Computed values

Cs₂Ge₃In₆Te₁₄ (P3̄m1, trigonal) was studied in r2SCAN, where its theoretical density equals 5.01 g/cm^3, its energy relative to competing phases equals -20 meV atom⁻¹ and its E_coh equals 2.90 eV per atom. In the lab, it shows a density of 5.3 g/cm³ (trigonal, X-ray density).

Br₆CdKSb (P312, trigonal) was studied in r2SCAN+rVV10 shifted to the HSE06 gap, where its ordinary refractive index at 589 nm equals 2.16 and its c-axis refractive index at 589 nm equals 2.12.

Cu₂PbSe₄Zn (I4̄, tetragonal) (4 GPa) was studied in PBEsol, where its lowest zone-center optical phonon frequency (negative if imaginary) equals 48.17 1/cm.

the Ama2 Sr₂SnS₄ (010)/Fd3̄m ZnAl₂S₄ (110) interface was studied in r2SCAN+rVV10 with HSE06 band edges, where its valence-band edge of Sr₂SnS₄ above that of ZnAl₂S₄ equals 0.137 eV and its conduction-band edge of Sr₂SnS₄ above that of ZnAl₂S₄ equals 0.311 eV.

amorphous HfO₂ with a largely disordered HfPt overlayer, interfacial oxygen 4.5 nm⁻² was studied in r2SCAN with HSE06 band edges (remark: a learned potential made the glass; doubtful), where its EF − Ev at the interface equals 4.312 eV.

Within r2SCAN, FeSbTe (Pmn2₁, orthorhombic) is found to have a max. atomic-sphere spin moment ms of 1.51 Bohr magnetons, an avg. spin splitting (VBM − 1 eV to VBM) of 0.062 eV, a splitting between spin-up and spin-down bands averaged over the bottom 1 eV of empty states of 0.074 eV, a maximal spin polarization P of the charge current of 15 % and an energy of the lowest competing magnetic order relative to the lowest altermagnetic order of 16 meV per magnetic atom.

As₄AuLa₂Rh₃ (P4̄m2, tetragonal) was studied in r2SCAN, where its theoretical density equals 9.34 g/cm^3.

Within r2SCAN+rVV10, BaBr₈Li₂Th (P2/m, monoclinic) is found to have a volume of 33.6 Å³ per atom.

Within r2SCAN, Au₃Mn (P4/mmm, tetragonal) is found to have a real permittivity ε′ at 633 nm of -7.1 and an imaginary permittivity ε″ at 633 nm of 13.

Within r2SCAN, La8InAl7O24 (Pm-3m) is found to have an average electron effective mass of 0.62 m₀.

KVO₂(SO₄)·H₂O (P2₁2₁2₁, orthorhombic) was studied in r2SCAN, where its hole effective mass along [100] equals 2.7 m₀.

Within r2SCAN, ordered LiHgP₀.₅Sb₀.₅ (R3m, rhombohedral) (-0.5% uniaxial strain parallel to [11̄00]) is found to have a length of lattice vector a of 4.521 angstrom, a c of 22.24 angstrom, a theoretical density of 7.159 g/cm^3, a nearest-neighbor distance averaged over all atoms of 2.677 angstrom, a shortest Hg nearest-neighbour distance of 2.617 angstrom and a maximum distance from Hg to its first-shell neighbors of 3.152 angstrom.

ordered ZnSiAs₁.₅P₀.₅ (C2, monoclinic) was studied in HSE06+SOC, where its Seebeck coefficient S of the undoped material at 900 K equals -99 μV/K.

B₇Co₄Nb₃ (Cmcm, orthorhombic) was studied in PBEsol+DMFT at 600 K with a fixed double counting, paramagnetic, where its energy gap from paramagnetic DMFT equals 0.0 eV, its mass enhancement m*/m from DFT+DMFT equals 1.27, its DMFT-calculated electronic heat capacity coefficient per f.u. equals 27.1 mJ/(mol K²), its equal-time local moment from DMFT equals 1.68 Bohr magnetons and its long-lived local magnetic moment (DMFT) equals 0.20 Bohr magnetons.

Within r2SCAN, CGd₆Mg₂₃ (Fm3̄m, cubic) is found to have a ħω_p of 1.77 eV, a root-mean-square Fermi velocity of 2.37 ×10⁵ m/s and an electrical resistivity times electron MFP of 41.4 ×10⁻¹⁶ Ω m².

Within PBEsol, Sr2MgSn3 (Cm) is found to have a volume of 29.4 Å³ per atom.